Calculated properties

Calculations on ErBi2O4Cl (space group P4/mmm, #123) with r²SCAN+SOC yield a Seebeck coefficient Sa of the undoped material at 900 K of -662 μV/K and a Seebeck coefficient along c at zero doping and T = 900 K of -512 μV/K.